Simulation summary

- tetragonal Zr2Ni2Au in P4/mbm: EAM (force field) (remark: doubtful: it relaxed to a cell whose proportions differ from the given one's by over 8%) unit cell volume (10 atoms) 168.9 Å³, volume per atom 16.89 Å³
- tetragonal Zn2SiAs5 in I-42m: r2SCAN unit cell volume 361.8 Å³, number of formula units Z 2